Computed values

Q: What does r²SCAN+rVV10 give for the Tm6FeSb2 (0001) surface [No. 189] (outermost layer Tm3Sb2, subsurface Tm3Fe and, on the other side, outermost layer Tm3Fe, subsurface Tm3Sb2)?
A: The mean surface energy γ is 1.40 J m⁻² and the mean direction-averaged surface stress (tensile positive) is 1.2 N/m.

Task: estimate the r2SCAN meta-GGA result for the V6PtGa (110) surface [No. 200] (outermost layer 2 V, subsurface PtGa and, on the other side, outermost layer 2 V, subsurface 2 V and PtGa).
Answer: mean surface energy γ 2.72 J m⁻² and mean direction-averaged surface stress (tensile positive) 0.2 N/m

Q: What does r2SCAN meta-GGA give for the Y4RhZn2Al (0001) surface [No. 166] (outermost layer Zn, subsurface Y and, on the other side, outermost layer Y, subsurface Rh)?
A: The mean surface energy γ is 1.28 J m⁻² and the mean direction-averaged surface stress (tensile positive) is 1.8 N/m.

Task: estimate the r²SCAN+rVV10 result for the Hg4Te3S (001) surface [No. 115] (outermost layer a half layer of Hg, subsurface Te, Hg and S and, on the other side, outermost layer a half layer of Hg, subsurface Te, Hg, Te, Hg and S).
Answer: mean surface energy γ 0.23 J m⁻² and mean direction-averaged surface stress (tensile positive) 0.3 N/m

Task: estimate the r2SCAN meta-GGA result for the SrTa2V2O11 (001) surface [No. 8] (outermost layer a half layer of SrO2, subsurface V and 2 O and, on the other side, outermost layer a half layer of SrO2, subsurface V).
Answer: mean surface energy γ 0.56 J m⁻² and mean direction-averaged surface stress (tensile positive) 0.2 N/m

Task: estimate the r2SCAN meta-GGA result for the Y2RuZn4 (001) surface [No. 129] (outermost layer Y, subsurface 4 Zn and, on the other side, outermost layer 2 Y, subsurface Y).
Answer: mean surface energy γ 1.33 J m⁻² and mean direction-averaged surface stress (tensile positive) 2.1 N/m

Task: estimate the r2SCAN meta-GGA result for the (10-10) surface of ZrRu6P4 [P-6m2] (ending in Ru over 2 P and, on the other side, ending in 2 Ru over P).
Answer: mean surface energy γ 2.31 J m⁻² and mean direction-averaged surface stress (tensile positive) 2.6 N/m

Q: What does r2SCAN meta-GGA give for the Cu6Zn3As4S12 (01-12) surface [No. 146] (outermost layer AsS, subsurface AsS and Cu and, on the other side, outermost layer CuS, subsurface CuS and Zn)?
A: The mean surface energy γ is 0.47 J m⁻² and the mean direction-averaged surface stress (tensile positive) is 0.5 N/m.

Task: estimate the r2SCAN meta-GGA result for the La2CuAl7 (001) surface [No. 99] (outermost layer a half layer of La, subsurface Al, 2 Al and Cu and, on the other side, outermost layer a half layer of La, subsurface Al, 2 Al and Al).
Answer: mean surface energy γ 1.24 J m⁻² and mean direction-averaged surface stress (tensile positive) 0.9 N/m

Task: estimate the r2SCAN meta-GGA result for the (112) surface of LaPtGe [I41md] (ending in Pt over La and, on the other side, ending in Ge over La).
Answer: mean surface energy γ 1.01 J m⁻² and mean direction-averaged surface stress (tensile positive) 1.0 N/m

Task: estimate the r²SCAN+rVV10 result for the Ge2Se3S (40-1) surface [No. 8] (outermost layer Se, subsurface Se and, on the other side, outermost layer Se, subsurface S).
Answer: mean surface energy γ 0.14 J m⁻² and mean direction-averaged surface stress (tensile positive) 0.0 N/m

Task: estimate the r²SCAN+rVV10 result for the Cu2MgSnTe4 (103) surface [No. 82] (outermost layer Te, subsurface Cu and, on the other side, outermost layer Cu, subsurface Te and Mg).
Answer: mean surface energy γ 0.60 J m⁻² and mean direction-averaged surface stress (tensile positive) 0.7 N/m

Task: estimate the r2SCAN meta-GGA result for the MAX-phase Cr2GaN (0001) surface (outermost layer Cr, subsurface N and, on the other side, outermost layer Ga, subsurface Cr).
Answer: mean surface energy γ 1.98 J m⁻² and mean direction-averaged surface stress (tensile positive) 2.2 N/m

Task: estimate the r2SCAN meta-GGA result for the Ti5Si2P2 (110) surface [No. 64] (outermost layer a half layer of TiP, subsurface TiP and, on the other side, outermost layer a half layer of TiP, subsurface Si).
Answer: mean surface energy γ 2.17 J m⁻² and mean direction-averaged surface stress (tensile positive) 0.3 N/m

Q: What does r²SCAN+rVV10 give for the AgCr2Te4 (110) surface [No. 227] (outermost layer Te, subsurface Cr and, on the other side, outermost layer AgCrTe2, subsurface Te)?
A: The mean surface energy γ is 0.79 J m⁻² and the mean direction-averaged surface stress (tensile positive) is 0.7 N/m.

Q: What does r2SCAN meta-GGA give for the SrMg11Ag (110) surface [No. 12] (outermost layer Mg, subsurface Mg3Ag and, on the other side, outermost layer Mg, subsurface SrMg4)?
A: The mean surface energy γ is 0.76 J m⁻² and the mean direction-averaged surface stress (tensile positive) is 0.3 N/m.

Q: What does r2SCAN meta-GGA give for the EuRhSi3 (101) surface [No. 107] (outermost layer Si, subsurface Si and Rh and, on the other side, outermost layer Eu, subsurface Si)?
A: The mean surface energy γ is 1.35 J m⁻² and the mean direction-averaged surface stress (tensile positive) is 1.3 N/m.

Task: estimate the r²SCAN+rVV10 result for the Hg4TeSeS2 (110) surface [No. 121] (outermost layer Hg, subsurface 2 S and, on the other side, outermost layer Hg2TeSe, subsurface Hg).
Answer: mean surface energy γ 0.30 J m⁻² and mean direction-averaged surface stress (tensile positive) 0.3 N/m

Task: estimate the r2SCAN meta-GGA result for the TiMo5Si2 (100) surface [No. 115] (outermost layer TiMoSi, subsurface Mo and, on the other side, outermost layer Mo, subsurface Mo2Si).
Answer: mean surface energy γ 2.86 J m⁻² and mean direction-averaged surface stress (tensile positive) 2.4 N/m

Task: estimate the r2SCAN meta-GGA result for the (10-11) surface of Co5Ni [P-62m] (ending in Co over Co, Co and Ni and, on the other side, ending in Co over Co and Ni).
Answer: mean surface energy γ 2.73 J m⁻² and mean direction-averaged surface stress (tensile positive) 1.5 N/m

Task: estimate the r²SCAN+U result for the (10-11) surface of Ba3NiTa2O9 [P-3m1] (ending in half a plane of NiO2 over BaO).
Answer: mean surface energy γ 1.25 J m⁻², offset of occupied surface levels above the VB edge 0.25 eV, unoccupied surface-state position below the conduction band edge 1.32 eV and mean direction-averaged surface stress (tensile positive) -0.5 N/m

Task: estimate the r2SCAN meta-GGA result for the Sc3ZrAl8 (0001) surface [No. 160] (outermost layer Sc, subsurface Al, Sc, 3 Al and Zr and, on the other side, outermost layer 3 Al, subsurface Sc, Al and Zr).
Answer: mean surface energy γ 1.47 J m⁻² and mean direction-averaged surface stress (tensile positive) 1.7 N/m

Task: estimate the r2SCAN meta-GGA result for the (111) surface of GdCu [Pm-3m] (ending in Cu over Gd and, on the other side, ending in Gd over Cu).
Answer: mean surface energy γ 1.25 J m⁻² and mean direction-averaged surface stress (tensile positive) 1.3 N/m

Task: estimate the r2SCAN meta-GGA result for the (100) surface of GaAl3N4 [Pmn21] (ending in Al2N2 over GaAlN2 and, on the other side, ending in GaAlN2 over Al2N2).
Answer: mean surface energy γ 2.37 J m⁻², offset of occupied surface levels above the VB edge 0.20 eV, unoccupied surface-state position below the conduction band edge 0.60 eV and mean direction-averaged surface stress (tensile positive) -0.9 N/m

Task: estimate the r2SCAN meta-GGA result for the HfZrAu2Ga2 (10-11) surface [No. 187] (outermost layer a half layer of Au, subsurface Ga and, on the other side, outermost layer a half layer of Au, subsurface Zr).
Answer: mean surface energy γ 1.81 J m⁻² and mean direction-averaged surface stress (tensile positive) 0.9 N/m

Q: What does r2SCAN meta-GGA give for the 3R-CaGe2 (0001) surface [No. 166] (outermost layer Ca, subsurface Ge and, on the other side, outermost layer Ge, subsurface Ge)?
A: The mean surface energy γ is 1.40 J m⁻² and the mean direction-averaged surface stress (tensile positive) is -0.1 N/m.

Task: estimate the r2SCAN meta-GGA result for the (001) surface of GaAl7N8 [Cm] (ending in GaAlN2 over Al2N2 and, on the other side, ending in Al2N2 over Al2N2 and Al2N2).
Answer: mean surface energy γ 2.29 J m⁻², offset of occupied surface levels above the VB edge 0.38 eV, unoccupied surface-state position below the conduction band edge 1.08 eV and mean direction-averaged surface stress (tensile positive) -1.8 N/m

Q: What does r2SCAN meta-GGA give for the CoRu7 (10-10) surface [No. 187] (outermost layer 2 Ru, subsurface 2 Ru and CoRu and, on the other side, outermost layer 2 Ru, subsurface CoRu)?
A: The mean surface energy γ is 2.93 J m⁻² and the mean direction-averaged surface stress (tensile positive) is 2.7 N/m.

Task: estimate the r²SCAN+rVV10 result for the La2CuScTe5 (001) surface [No. 36] (outermost layer a half layer of La, subsurface Te and La and, on the other side, outermost layer a half layer of La, subsurface Te).
Answer: mean surface energy γ 0.70 J m⁻² and mean direction-averaged surface stress (tensile positive) 0.3 N/m

Task: estimate the r2SCAN meta-GGA result for the (112) surface of cristobalite-type BPO4 [I-4] (ending in half a plane of O over 2 O and BP and, on the other side, ending in half a plane of O over BP).
Answer: mean surface energy γ 0.90 J m⁻², offset of occupied surface levels above the VB edge 1.71 eV and mean direction-averaged surface stress (tensile positive) 0.0 N/m

Task: estimate the r2SCAN meta-GGA result for the Sc5Si3 (10-11) surface [No. 193] (outermost layer 2 Sc, subsurface Si and, on the other side, outermost layer Si, subsurface Sc).
Answer: mean surface energy γ 1.67 J m⁻² and mean direction-averaged surface stress (tensile positive) 0.8 N/m

Task: estimate the r2SCAN meta-GGA result for the (100) surface of Ru2VGa [Fm-3m] (ending in 2 Ru over VGa and, on the other side, ending in VGa over 2 Ru).
Answer: mean surface energy γ 3.14 J m⁻² and mean direction-averaged surface stress (tensile positive) 2.7 N/m